Calculated properties

- rhombohedral Ru₃CuGa₄ (#166): PBEsol volume of the conventional unit cell (hexagonal axes, Z = 3) 320.2 Å³
- cubic Cu (#225): LDA cell volume V (4 atoms) 43.03 Å³
- Ca4Al3GaO10 (Cm): PBEsol volume of the conventional unit cell 410.4 Å³, number of formula units Z 2
- monoclinic Ca₃Pd₂Au₇ (#12): r2SCAN conventional cell volume 486.6 Å³, number of formula units Z 2, volume per atom 20.28 Å³
- C11b NbSi₂ (#139): r2SCAN conventional cell volume 87.79 Å³, number of formula units Z 2
- orthorhombic Ag₂SiSe₃ (#36): r2SCAN+rVV10 volume of the conventional unit cell (24 atoms) 580.1 Å³
- orthorhombic Na₄Ba₃Bi₄ (#71): r2SCAN+rVV10 unit cell volume 753.7 Å³, number of formula units Z 2
- MgNiH3 (Pm-3m): PBEsol conventional cell volume (Z = 1) 36.40 Å³